DFT results

* Ti4WC4N [R-3m]: DFT-PBEsol unit cell volume (hexagonal axes) 294.8 Å³, number of atoms in the cell 30, volume per atom 9.825 Å³